{"formula": "HoAuIn", "sg": "P-62m, #189", "xc": "r2SCAN", "mean imaginary part of the interband dielectric function from 800 to 2500 nm": 27}
{"formula": "Hf12In3Al", "sg": "P4/mmm", "xc": "r2SCAN", "imaginary dielectric function ε_2 (interband only) at 0.5 eV": 58, "imaginary dielectric function ε_2 (interband only) at 0.75 eV": 55, "imaginary dielectric function ε_2 (interband only) at 1 eV": 56, "imaginary dielectric function ε_2 (interband only) at 1.25 eV": 43, "imaginary dielectric function ε_2 (interband only) at 1.5 eV": 31, "imaginary dielectric function ε_2 (interband only) at 2 eV": 23}